With r²SCAN, we obtain for TaN [Fmmm] (no spin) a ρ of 15.07 g/cm³, an energy of cohesion of 7.37 eV/atom and a total DOS at the Fermi energy of 0.258 per eV per atom. In the lab, TaN (hexagonal, P-62m) shows a cohesive energy of 7.8 eV per atom (atomization enthalpy at 298 K, thermochemical cycle). In the lab, TaN (ε, hexagonal, P-62m) shows a density of 13800 kg/m³.
Calculations on a Bi2SSe2(0001) slab [R-3m] (Se termination above Bi, from the bulk band edges) with r²SCAN+rVV10 yield a surface EA of 5.1 eV.